| Crystal | Symmetry | Theory | Result |
|---|---|---|---|
| PdSrAs | P-6m2, no. 187 | SOGGA | unit cell volume (3 atoms) 68.56 Å³ |
| scheelite-type strontium molybdate | - | PET-OMATPES (a learned potential that was trained on r2SCAN), at its own relaxed structure and not DFT's | unit cell volume (24 atoms) 351.1 Å³ |
| C6H6N4O2 | P-1, no. 2 | HSE06+D3 | unit cell volume 331.7 Å³; number of formula units Z 2 |
| BaCuGa2 | Cmcm | HSE06 hybrid DFT | unit cell volume (Z = 4) 372.4 Å³ |